DFT results

## (11-20) Ta7Mo surface (space group No. 166), 11.5 Å film
rev-vdW-DF2 results
mean density of states in a window of roughly ±0.2 eV centred on EF: 1.176 states/eV per atom

## Mg3InAlS6 (space group R3m)
r²SCAN+D3(BJ) results
conduction-band effective mass: 0.41 m0

## BaCuAsF (space group No. 129)
r2SCAN results
average Bader volume per Ba atom: 24.6 Å^3
average Bader volume per Cu atom: 14.3 Å^3
average Bader volume per As atom: 27.8 Å^3
average Bader volume per F atom: 15.0 Å^3

## Pb4EuSb3O13 (space group No. 8)
r2SCAN results
modulus of the Eu atomic spin moment with SO coupling: 5.90 μB
total spin moment (SOC included): 5.98 μB per formula unit

## Fe5Co4Al (space group No. 123)
r2SCAN results
calculated electronic band gap: 0.00 eV

## HP1-silicon disulfide (space group No. 14), at 8 GPa
rVV10 results
calculated electronic band gap: 2.13 eV

## Ta3Sb2S6 (space group No. 193)
r2SCAN results
Fermi-level DOS including spin-orbit effects: 0.30 per eV per atom

## SrCrNpO6 (space group P-31c)
r2SCAN results
closest Cr–O contact distance: 1.92 Å
closest Np–O contact distance: 2.07 Å
closest Sr–O contact distance: 2.54 Å